Simulation summary

Within HSE06, Ca on Ga's site next to Li on Ga's site in wurtzite GaN (P63mc) (remark: shallow levels aren't counted) is found to have a lowest stable charge of -3 e.